Simulation summary

Q: What does PBEsol give for Rh13Pt3 in Amm2, #38 (wavelength: 532, thickness: 10)?
A: The b* is 4, the metric chroma (C*) is 4, the solar absorption efficiency of a flat surface is 16 %, the visible light transmission (VLT) at 10 nm film thickness is 11 %, the spectral bandwidth of optical hyperbolicity is 0.00 eV and the reflectance difference between polarizations at 532 nm is 0 points.

Q: What does PBEsol give for LaAu3In4 in P4/mmm (wavelength: 300, thickness: 10)?
A: The b* is -2, the metric chroma (C*) is 2, the solar absorption efficiency of a flat surface is 33 %, the visible light transmission (VLT) at 10 nm film thickness is 18 %, the spectral bandwidth of optical hyperbolicity is 0.00 eV and the reflectance difference between polarizations at 300 nm is 1 points.

Task: estimate the PBEsol result for ZrRhCu in Cmcm, #63 (wavelength: 633, thickness: 10).
Answer: b* 0.0, metric chroma (C*) 1, solar absorption efficiency of a flat surface 41 %, visible light transmission (VLT) at 10 nm film thickness 21 %, spectral bandwidth of optical hyperbolicity 0.00 eV and reflectance difference between polarizations at 633 nm 11 points